Calculated properties

r²SCAN run on orthorhombic ordered Zr0.5Ti0.5CrSn0.5Ge0.5 [Pmc21, no. 26] finished: bulk modulus B0 = 103 GPa
r²SCAN run on tetragonal MgTiRh2 [P4/mmm, no. 123] finished: bulk modulus B0 = 160 GPa
r²SCAN run on trigonal Ag7Ga2 [P-31m, no. 162] finished: bulk modulus B0 = 98 GPa
SG4 run on Hf3Sc3CoSb2 [P-62m] finished: bulk modulus B0 = 101 GPa
r²SCAN run on orthorhombic SrCaAgSi3 [Fmmm, no. 69] finished: bulk modulus B0 = 65 GPa
r²SCAN run on tetragonal MgIr4Al3 [P4/mmm, no. 123] finished: bulk modulus B0 = 229 GPa
r2SCAN+rVV10 run on La3InTe2 [Immm] finished: bulk modulus B0 = 54 GPa
PET-MAD, Reuss's bound at 300 K, on a structure that the potential relaxed and DFT didn't run on rhombohedral B4C [R-3m, no. 166] finished: bulk modulus B0 = 208 GPa; vs experimental value: bulk modulus 247 GPa
r²SCAN run on tetragonal V5Ir4Pt [P4/mmm, no. 123] finished: bulk modulus B0 = 274 GPa
r²SCAN run on cubic TiMnFeSi [F-43m, no. 216] finished: bulk modulus B0 = 237 GPa
PET-OMat-S+D3(BJ) (machine-learned potential) run on monoclinic ordered In0.5Ga0.5SeI [Cm, no. 8] finished: bulk modulus B0 = 15 GPa
PET-OMat-S (machine-learned potential) run on tetragonal Ru3Ni [P4/mmm, no. 123] finished: bulk modulus B0 = 261 GPa